Simulation summary

| Formula | Symmetry | Functional | Result |
|---|---|---|---|
| monoclinic O$_{12}$Sc$_2$Se$_4$Zn | #7 | r2SCAN | unit-cell volume 578.7 Å³; number of atoms in the cell 38 |
| orthorhombic AsBiNi$_4$Sb$_2$Zr$_3$ | #23 | PBEsol | cell volume 426.3 Å³; number of atoms in the cell 22 |
| delafossite CuO$_2$Sm | - | r2SCAN | unit cell volume (hexagonal axes, 12 atoms) 197.6 Å³ |
| tetragonal As$_2$PbZn | #122 | r2SCAN | unit cell volume (Z = 4) 426.6 Å³; volume per atom 26.66 Å³ |